Simulation summary

compound; space group; method; result
Zn(OH)2·H2O; Pc; r²SCAN; "volume of the unit cell (Z = 2) 127.5 Å³; volume per atom 7.970 Å³"
Al2C3Hf5; R-3m; SevenNet-l3i5 (machine-learned potential); unit cell volume (hexagonal axes, Z = 3) 480.3 Å³
Ca2La2NbO12TaV2; Pc; r2SCAN+U; "unit cell volume 498.8 Å³; number of formula units Z 2"
NbMn2; P63/mmc; SCAN; "unit cell volume (Z = 4) 173.3 Å³; volume per atom 14.44 Å³"